{"compound": "MgZrO3", "space_group": "I4/mcm", "method": "SevenNet-0 (machine-learned potential)", "conventional cell volume [Å³]": 258.6, "number of formula units Z": 4, "volume per atom [Å³]": 12.93}